## HgZn3S2Se2 (R3m, no. 160), biaxial ε∥ = -1%, (0001) plane
DFT (PBEsol) results
average volume per atom: 21.9 Å³/atom